Simulation summary

LiVOsPb in F-43m / PET-MAD-S 1.6+D3(BJ) (machine-learned potential) / cell volume V (16 atoms): 245.4 Å³
YBi2RuO8 in Cmmm / r²SCAN / unit cell volume: 331.7 Å³ / number of formula units Z: 2
CdZnNCl in P3m1 / PET-OMat-S+D3(BJ) (machine-learned potential) / cell volume: 79.85 Å³ / number of formula units Z: 1
SmPtGa3 in I-4m2 / SevenNet-l3i5 (machine-learned potential) (remark: not the ground state) / cell volume V (Z = 2): 190.5 Å³
alpha-MoB / MACE-MPA-0 (machine-learned potential) / volume of the unit cell (16 atoms): 166.4 Å³
Rb2I3Br3 in Pmn21 / r2SCAN+rVV10 / unit cell volume (16 atoms): 604.2 Å³ / volume per atom: 37.76 Å³
Sc2TeS in R3m / GGA-PBEsol / unit cell volume (hexagonal axes, 12 atoms): 243.9 Å³
TaCo₂Al₅ in I4/mmm / r2SCAN+rVV10 / volume of the conventional unit cell: 214.6 Å³ / number of formula units Z: 2
Y(OH)₂I in P2₁/m / r2SCAN+rVV10 / unit cell volume: 170.8 Å³ / number of formula units Z: 2
AgInS₂ in Pmn2₁ / GGA-PBE (remark: doubtful: it relaxed to a cell whose proportions differ from the given one's by over 8%) / cell volume V: 205.4 Å³ / number of formula units Z: 2 / volume per atom: 25.67 Å³
MgPt₂Sn₃ in P4̄m2 / r²SCAN / unit cell volume: 129.8 Å³ / number of atoms in the cell: 6
Tl₂AsF₅ in Cm / r2SCAN+rVV10 / volume of the unit cell (Z = 2): 273.3 Å³ / volume per atom: 17.08 Å³
Li7MoTc5O24 in Pmn21 / r²SCAN / conventional cell volume: 943.5 Å³ / number of atoms in the cell: 74
BaCaTi₂O₆ in Fm3̄m / PBEsol+U / cell volume: 482.2 Å³ / number of formula units Z: 4
HgGa2Te4 in I-4 / WC / unit-cell volume (14 atoms): 437.7 Å³
Sc₂Ge₂S₇ in C2/m / MACE-MPA-0 (machine-learned potential) / volume of the unit cell: 527.4 Å³ / number of atoms in the cell: 22 / volume per atom: 23.97 Å³
K₂PtH₄ in I4/mmm / optB88-vdW / volume of the unit cell (Z = 2): 250.0 Å³
Sr₂Pd₂Au in Immm / r²SCAN / cell volume V (Z = 2): 240.7 Å³
TiRuTe in F4̄3m / PET-OMat-S+D3(BJ) (machine-learned potential) / unit cell volume: 222.6 Å³ / number of atoms in the cell: 12
Ag₂CuF₅ in Pbam / r2SCAN+U / volume of the unit cell: 194.1 Å³ / number of atoms in the cell: 16
BaTeSe₂ in P4mm / HSEsol / cell volume (4 atoms): 121.4 Å³
Li₂O in Pn3̄m / LDA / unit cell volume (6 atoms): 67.89 Å³
TiZrCN in R3m / LDA / unit-cell volume (hexagonal axes, 12 atoms): 129.2 Å³
NiSi in P4/nmm / HSE / unit cell volume (Z = 2): 45.36 Å³
Fr₂PI₄Br in I4mm / HSE / unit-cell volume: 803.9 Å³ / number of atoms in the cell: 16
KAgTlAlS₄ in I4̄ / r²SCAN / conventional cell volume: 418.0 Å³ / number of atoms in the cell: 16
Lu₃BC₃ in Cmcm / r2SCAN+rVV10 / unit cell volume: 383.0 Å³ / number of atoms in the cell: 28
NbPdGe in P63/mmc / SevenNet-0 (machine-learned potential) / unit cell volume (6 atoms): 95.17 Å³
Nb₅Si₃ in I4/mcm / r²SCAN / unit cell volume (32 atoms): 515.4 Å³
IrCu₅ in P4/mmm / GGA-PBEsol / unit cell volume: 71.38 Å³ / number of atoms in the cell: 6 / volume per atom: 11.90 Å³
RbCr3O8 in C2/m / r²SCAN / cell volume (24 atoms): 373.4 Å³ / volume per atom: 15.56 Å³
CaSbBO5 in C2/c / r²SCAN / volume of the conventional unit cell: 345.9 Å³ / number of formula units Z: 4